Calculated properties

Formula	Space group	Case	Theory	Result
tetragonal Ca2AlBiO6	I4/m, no. 87	-	PBEsol	wavenumber of the lowest-lying optical phonon at the Brillouin zone centre (negative if imaginary) -157.2 cm^-1; average high-frequency dielectric constant 4.894; n_avg (long-wavelength limit, mean over directions) 2.212
Al5PSb4	Imm2	-	PBEsol	wavenumber of the lowest-lying optical phonon at the Brillouin zone centre (negative if imaginary) 53.59 cm^-1
MgZnSSe	Pmm2	at 1 GPa	PBEsol	wavenumber of the lowest-lying optical phonon at the Brillouin zone centre (negative if imaginary) 71.73 cm^-1; average lattice thermal conductivity at room temperature 13.36 W/mK; average lattice thermal conductivity of the isotopically pure crystal at room temperature 14.05 W/mK
monoclinic Pd2CuZn	C2/m, no. 12	-	PBEsol	wavenumber of the lowest-lying optical phonon at the Brillouin zone centre (negative if imaginary) 120.5 cm^-1